Formula; Symmetry; System; Functional; Remark; Result
ZnAg3La3; C2/m; -; r2SCAN; -; "volume magnetization μ_0M 0.035 T; spin polarization of the density of states at the Fermi level 2 %"
GaAcSe2; P21/m; -; r2SCAN+rVV10; -; "formation energy relative to the convex hull 57 meV/atom; atomisation energy per atom 4.67 eV atom⁻¹; density 7.07 g/cc; formation energy with SOC -1.598 eV atom⁻¹"
Ni3Au2AgGe2; Amm2; -; r2SCAN; -; ΔE_f 0.05 eV atom⁻¹
monoclinic ZrO2; -; Ca replacing Zr complexed with C replacing O; HSE06; "C_O(+6) may not be converged; the host may rearrange around Ca_Zr(0)"; E_bind (positive means attraction) for Fermi level at the host's own trapped hole's level 0.90 eV
C10H17N7O2; P-1; -; r2SCAN+rVV10 shifted to the HSE06 gap; -; "photon energy at which the direct absorption coefficient reaches 1 μm⁻¹ 2.93 eV; computed offset of the absorption onset above the band gap 0.02 eV; photon energy at which the direct absorption coefficient reaches 10 μm⁻¹ 2.97 eV; optical absorption coefficient for vertical transitions at a wavelength of 589 nm 0.00 per μm; theoretical maximum power conversion efficiency of a 0.5 μm thick solar cell from direct absorption 4.6 %"
Zn2Ag2Ba3P4; P-3m1; holes; r2SCAN+SOC; The undoped crystal's own electrons and holes change the coefficient by 10 μV/K or more up to 10²⁰ per cm³ at 300 K, up to 10²⁰ at 600 K and up to 10²⁰ at 900 K, and the second set's often at heavier doping and lower temperature too. Those values hang on the overlap, and on giving electrons and holes the same relaxation time. r2SCAN can close a real gap; "Seebeck coefficient S at T = 600 K and doping concentration 1e+20 cm⁻³ 34 μV/K; Seebeck coefficient S at T = 600 K and doping concentration 1e+21 cm⁻³ 42 μV/K"
beta-MoGe2; I4/mmm; electrons; r2SCAN+SOC; The undoped crystal's own electrons and holes change the coefficient by 10 μV/K or more up to 10²¹ per cm³ at 300 K, up to 10²¹ at 600 K and up to 10²¹ at 900 K, and the second set's often at heavier doping and lower temperature too. Those values hang on the overlap, and on giving electrons and holes the same relaxation time. HSE06 gives these bands no gap; "Seebeck coefficient S at T = 600 K and doping concentration 1e+18 cm⁻³ -27 μV/K; Seebeck coefficient S at T = 600 K and doping concentration 1e+19 cm⁻³ -27 μV/K; Seebeck coefficient S at T = 600 K and doping concentration 1e+20 cm⁻³ -30 μV/K; Seebeck coefficient S at T = 600 K and doping concentration 1e+21 cm⁻³ -50 μV/K"
VCaSeO6; P-31c; -; r2SCAN; -; "electron effective mass in the ab plane 4.4 m₀; m_e*[001] 48 m₀"